Simulation summary

Within PBEsol+DMFT, the Mo-Co compound MoCo₅ (space group Cmmm) ((100)-plane biaxial strain: -1.5%) is found to have an electronic specific heat coefficient C_el/T of 46.026 mJ/(mol K²). A (100)-oriented surface of V-Ni compound V₂Ni₃ (space group Cmcm) (d_slab = 12.6 Å) was studied in PBEsol+DMFT, where its electronic specific heat coefficient C_el/T equals 51.05 mJ/(mol K²).